1. Pb2HgS2Br2 [C2/m]: r2SCAN+rVV10 conventional cell volume 417.8 Å³, number of atoms in the cell 14
2. TaTc [Pm-3m]: r2SCAN+rVV10 conventional cell volume (2 atoms) 31.64 Å³
3. CdInAlTe4 [I-4]: PET-MAD-S 1.6 (machine-learned potential) conventional cell volume (14 atoms) 488.6 Å³
4. W3Fe5 [P4/mmm]: r2SCAN meta-GGA conventional cell volume (Z = 1) 104.8 Å³
5. HfSe2 [P42/nmc]: HSE06 hybrid DFT conventional cell volume 141.6 Å³, number of formula units Z 2, volume per atom 23.60 Å³
6. La2NiZn [Amm2]: DFT (PBEsol) conventional cell volume (8 atoms) 192.6 Å³, volume per atom 24.08 Å³
7. ordered Sc0.5Al0.5N [P3m1]: r2SCAN meta-GGA conventional cell volume (12 atoms) 148.6 Å³
8. FePtP6 [Pn-3]: r2SCAN meta-GGA conventional cell volume 492.2 Å³, number of atoms in the cell 32
9. MnFePt6 [P4/mmm]: DFT (PBEsol) conventional cell volume 115.5 Å³, number of atoms in the cell 8
10. InAl2As3 [P3m1]: DFT (PBE) conventional cell volume 152.6 Å³, number of atoms in the cell 6, volume per atom 25.43 Å³
11. Y2Pt2Ag [Immm]: r2SCAN+rVV10 conventional cell volume 209.7 Å³, number of formula units Z 2
12. In4AsSb3 [P-4m2]: DFT (PBE) conventional cell volume 278.2 Å³, number of formula units Z 1, volume per atom 34.78 Å³
13. NiCuGaAl [F-43m]: DFT (PBEsol) conventional cell volume (16 atoms) 196.3 Å³
14. tetragonal GeO2: SCAN conventional cell volume (6 atoms) 56.10 Å³
15. Ti2MoGa2 [P4/mbm]: vdW-DF3-opt1 conventional cell volume (Z = 2) 153.7 Å³, volume per atom 15.37 Å³
16. Cs4RbCuSb2 [R-3m]: PET-MAD-S 1.6 (machine-learned potential) conventional cell volume (hexagonal axes) 1043 Å³, number of formula units Z 3
17. WSTe [F-43m]: r2SCAN meta-GGA conventional cell volume 1088 Å³, number of formula units Z 16
18. GeS2 [P6222]: DFT-LDA conventional cell volume 246.9 Å³, number of formula units Z 3
19. Sc2InBN4 [P2/m]: PET-MAD-S 1.6 (machine-learned potential) conventional cell volume (8 atoms) 102.9 Å³
20. Sc2S2Se [Immm]: PET-MAD-S 1.6 (machine-learned potential) conventional cell volume (Z = 2) 228.9 Å³
21. ZrMoN2 [P63/mmc]: r2SCAN meta-GGA conventional cell volume 87.20 Å³, number of formula units Z 2
22. Sr4ZnAl [P4/mmm]: SCAN+rVV10 conventional cell volume (Z = 1) 224.1 Å³
23. LuCr4Si2 [Pnnm]: r2SCAN meta-GGA conventional cell volume 209.9 Å³, number of atoms in the cell 14
24. Rb3Mg2Cl7 [I4/mmm]: r2SCAN+rVV10 conventional cell volume 639.6 Å³, number of formula units Z 2, volume per atom 26.65 Å³
25. C14H20MnN2S10 [P-1]: HSE06+D3(BJ) conventional cell volume (Z = 1) 600.1 Å³
26. Cs2TlAgBr6 [Fm-3m]: SCAN conventional cell volume 1372 Å³, number of formula units Z 4
27. simple cubic As: r2SCAN meta-GGA conventional cell volume 19.93 Å³, number of atoms in the cell 1
28. B4N3Sb [Imm2]: PBE+D3(BJ) conventional cell volume 214.6 Å³, number of atoms in the cell 16
29. LuTaO4 [Cmmm]: SevenNet-0 (machine-learned potential) conventional cell volume (12 atoms) 156.2 Å³
30. InGaAsSb [P3m1]: DFT-LDA conventional cell volume (4 atoms) 110.3 Å³
31. BiSH [P4/nmm]: PBE+D3 conventional cell volume (Z = 2) 101.2 Å³
32. TiIrO4 [Cmmm]: PET-OMAD-S (machine-learned potential) conventional cell volume (Z = 2) 126.4 Å³, volume per atom 10.53 Å³